Calculated properties

Ca2Cu7S8 (R-3m, #166), no spin by r²SCAN => ΔEf -0.68 eV atom⁻¹